| formula | space group | system | theory | average in-plane stress (tensile positive) [GPa] |
|---|---|---|---|---|
| Sc5CoGa4 | P4/mmm | -1% biaxial strain in the (001) plane | DFT (PBEsol) | -0.627 |